According to r²SCAN, Cu5AuGe [Cmmm] has a zz component of the Ge electric-field-gradient tensor in its principal axis system of 5.89 ×10²¹ V/m², a quadrupole asymmetry parameter for germanium of 0.18, a magnitude of e²qQ/h at the Ge site of 27.9 MHz and a highest NQR transition frequency for Ge of 4.64 MHz.
According to r²SCAN, SrLaCuGe3 [Fmmm] has a zz component of the Sr electric-field-gradient tensor in its principal axis system of 0.42 ×10²¹ V/m², a quadrupole asymmetry parameter for strontium of 0.72, a magnitude of e²qQ/h at the Sr site of 3.08 MHz, a highest NQR transition frequency for Sr of 0.491 MHz, a zz component of the La electric-field-gradient tensor in its principal axis system of -1.17 ×10²¹ V/m² and a quadrupole asymmetry parameter for lanthanum of 0.87.
At the r²SCAN level, AgZn2Al3 [Cmc21] shows a zz component of the Ag electric-field-gradient tensor in its principal axis system of -2.97 ×10²¹ V/m², a quadrupole asymmetry parameter for silver of 0.55, a zz component of the Zn electric-field-gradient tensor in its principal axis system of 1.29 ×10²¹ V/m², a quadrupole asymmetry parameter for zinc of 0.89, a magnitude of e²qQ/h at the Zn site of 3.80 MHz and a highest NQR transition frequency for Zn of 1.02 MHz.
At the r²SCAN level, CaRu(BO3)2 [R-3] shows a zz component of the Ca electric-field-gradient tensor in its principal axis system of -2.49 ×10²¹ V/m², a quadrupole asymmetry parameter for calcium of 0.02, a magnitude of e²qQ/h at the Ca site of 2.46 MHz, a highest NQR transition frequency for Ca of 0.526 MHz, a zz component of the Ru electric-field-gradient tensor in its principal axis system of 22.1 ×10²¹ V/m² and a quadrupole asymmetry parameter for ruthenium of 0.16.
At the r²SCAN level, Ru2PdGa3 [Cmmm] shows a zz component of the Ru electric-field-gradient tensor in its principal axis system of -1.00 ×10²¹ V/m², a quadrupole asymmetry parameter for ruthenium of 0.19, a magnitude of e²qQ/h at the Ru site of 11.1 MHz, a highest NQR transition frequency for Ru of 3.30 MHz, a zz component of the Pd electric-field-gradient tensor in its principal axis system of 5.41 ×10²¹ V/m² and a quadrupole asymmetry parameter for palladium of 0.35.
According to r²SCAN, WRu5Ga4 [P4/mmm] has a zz component of the W electric-field-gradient tensor in its principal axis system of 14.9 ×10²¹ V/m² and a quadrupole asymmetry parameter for tungsten of 0.00.
According to r²SCAN+rVV10, Cs5PS4Cl2 [Amm2] has a zz component of the P electric-field-gradient tensor in its principal axis system of 0.35 ×10²¹ V/m², a quadrupole asymmetry parameter for phosphorus of 0.39, a zz component of the Cl electric-field-gradient tensor in its principal axis system of -1.45 ×10²¹ V/m², a quadrupole asymmetry parameter for chlorine of 0.24, a magnitude of e²qQ/h at the Cl site of 2.86 MHz and a highest NQR transition frequency for Cl of 1.44 MHz.
According to r²SCAN+rVV10, Bi2S3 [R-3m] has a zz component of the Bi electric-field-gradient tensor in its principal axis system of 3.05 ×10²¹ V/m², a quadrupole asymmetry parameter for bismuth of 0.00, a magnitude of e²qQ/h at the Bi site of 31.1 MHz and a highest NQR transition frequency for Bi of 5.19 MHz.
According to r²SCAN, HfTa2Nb [Immm] has a zz component of the Hf electric-field-gradient tensor in its principal axis system of 5.15 ×10²¹ V/m², a quadrupole asymmetry parameter for hafnium of 0.77, a magnitude of e²qQ/h at the Hf site of 419 MHz, a highest NQR transition frequency for Hf of 84.2 MHz, a zz component of the Ta electric-field-gradient tensor in its principal axis system of 9.72 ×10²¹ V/m² and a quadrupole asymmetry parameter for tantalum of 0.50.
According to r²SCAN, Y4CoTe [Pnma] has a zz component of the Co electric-field-gradient tensor in its principal axis system of 5.14 ×10²¹ V/m², a quadrupole asymmetry parameter for cobalt of 0.88, a magnitude of e²qQ/h at the Co site of 52.2 MHz, a highest NQR transition frequency for Co of 10.3 MHz, a zz component of the Te electric-field-gradient tensor in its principal axis system of -11.1 ×10²¹ V/m² and a quadrupole asymmetry parameter for tellurium of 0.47.
According to r²SCAN, Ni4IrPt4 [I4/mmm] has a zz component of the Ni electric-field-gradient tensor in its principal axis system of 1.26 ×10²¹ V/m², a magnitude of e²qQ/h at the Ni site of 4.92 MHz and a highest NQR transition frequency for Ni of 2.55 MHz.
According to r²SCAN+rVV10, Rb2TcIBr5 [I4mm] has a zz component of the Rb electric-field-gradient tensor in its principal axis system of -0.58 ×10²¹ V/m², a quadrupole asymmetry parameter for rubidium of 0.28, a magnitude of e²qQ/h at the Rb site of 1.87 MHz, a highest NQR transition frequency for Rb of 0.949 MHz, a zz component of the Tc electric-field-gradient tensor in its principal axis system of 0.69 ×10²¹ V/m² and a quadrupole asymmetry parameter for technetium of 0.00.